Q: What does r²SCAN give for Al2 S5 Sn2 (space group Pna21, #33)?
A: The stiffness matrix element C44 is 25.0 GPa, the stiffness matrix element C55 is 12.8 GPa and the stiffness matrix element C66 is 10.6 GPa.

Task: estimate the r²SCAN result for Ag1 Al1 Sc2 (space group Fm-3m, #225).
Answer: stiffness matrix element C11 113 GPa, stiffness matrix element C12 71.3 GPa and stiffness matrix element C44 64.9 GPa

Task: estimate the r²SCAN result for C1 N1 Pt2 V4 (space group P-3m1, #164).
Answer: stiffness matrix element C11 423 GPa, stiffness matrix element C12 166 GPa, stiffness matrix element C13 155 GPa, stiffness matrix element C33 445 GPa and stiffness matrix element C44 110 GPa

Q: What does r²SCAN+rVV10 give for S1 Se2 Sr3 (space group P-3m1, #164)?
A: The stiffness matrix element C11 is 89.8 GPa, the stiffness matrix element C12 is 24.6 GPa, the stiffness matrix element C13 is 33.0 GPa, the stiffness matrix element C33 is 81.4 GPa, the stiffness matrix element C44 is 41.3 GPa and the stiffness matrix element C14 is 11.9 GPa.

Q: What does r²SCAN give for GdLu3S6 (space group P21/m)?
A: The stiffness matrix element C11 is 133 GPa, the stiffness matrix element C12 is 37.1 GPa, the stiffness matrix element C13 is 59.7 GPa, the stiffness matrix element C22 is 143 GPa, the stiffness matrix element C23 is 51.6 GPa and the stiffness matrix element C33 is 148 GPa.

Task: estimate the r²SCAN result for Nb6 Ta2 W1 (space group P-1, #2).
Answer: stiffness matrix element C44 43.5 GPa, stiffness matrix element C55 54.7 GPa, stiffness matrix element C66 54.8 GPa, stiffness matrix element C14 -1.2 GPa, stiffness matrix element C15 1.7 GPa and stiffness matrix element C16 -0.9 GPa

Q: What does r²SCAN+rVV10 give for Y4BiSb2As (space group P2/m)?
A: The stiffness matrix element C46 is 19.3 GPa.

Q: What does r²SCAN give for La1 Y3 (space group R-3m, #166)?
A: The stiffness matrix element C11 is 67.2 GPa, the stiffness matrix element C12 is 24.2 GPa, the stiffness matrix element C13 is 14.5 GPa, the stiffness matrix element C33 is 75.2 GPa, the stiffness matrix element C44 is 20.1 GPa and the stiffness matrix element C14 is -3.9 GPa.

Q: What does r²SCAN give for Al1 C1 La2 Y1 (space group P4/mmm, #123)?
A: The stiffness matrix element C11 is 121 GPa, the stiffness matrix element C12 is 26.4 GPa, the stiffness matrix element C13 is 35.9 GPa, the stiffness matrix element C33 is 137 GPa, the stiffness matrix element C44 is 47.6 GPa and the stiffness matrix element C66 is 33.8 GPa.

Q: What does r²SCAN+rVV10 give for La1 Se3 Sr2 (space group P-3m1, #164)?
A: The stiffness matrix element C11 is 97.6 GPa, the stiffness matrix element C12 is 27.9 GPa, the stiffness matrix element C13 is 40.2 GPa, the stiffness matrix element C33 is 87.1 GPa, the stiffness matrix element C44 is 47.5 GPa and the stiffness matrix element C14 is 18.5 GPa.

Q: What does r²SCAN+U+rVV10 and HSE06 give for gamma-FeO(OH) (space group Cmc21)?
A: The stiffness matrix element C11 is 245 GPa, the stiffness matrix element C12 is 38.3 GPa, the stiffness matrix element C13 is 81.9 GPa, the stiffness matrix element C22 is 108 GPa, the stiffness matrix element C23 is 76.2 GPa and the stiffness matrix element C33 is 261 GPa.

Task: estimate the r²SCAN result for Ba1 Pt1 Sn1 (space group C2/m, #12).
Answer: stiffness matrix element C11 51.0 GPa, stiffness matrix element C12 31.3 GPa, stiffness matrix element C13 19.7 GPa, stiffness matrix element C22 117 GPa, stiffness matrix element C23 25.0 GPa and stiffness matrix element C33 64.0 GPa